crystal & symmetry & theory & remark & result \\
\hline
yttrium monochloride (YCl) & No. 166 & r2SCAN+rVV10 & - & formation energy -1.82 eV per atom \\
Ag$_2$SiO$_3$(010) [P2$_1$2$_1$2$_1$] with a ScPt(110) [Pm$\bar{3}$m] overlayer & - & r2SCAN+rVV10 & this method failed a lab check: work of separation & work of separation 2.72 J/m² \\
CuZnO(AsO4) & Pnnm & r2SCAN & - & shear modulus 33.8 GPa; Young's modulus 88.1 GPa; Poisson ratio 0.30; density 4.43 g/cm³; hydrostatic bulk modulus 71.4 GPa; universal anisotropy index 0.65 \\
MgAgInSn & No. 156 & PBEsol & - & elastic constant C13 29.68 GPa; elastic constant C33 121.6 GPa; elastic constant C44 23.35 GPa; Drude plasma energy (mean over directions) 5.574 eV; Drude plasma energy (in the basal plane) 5.681 eV; Drude plasma energy (along c) 5.353 eV \\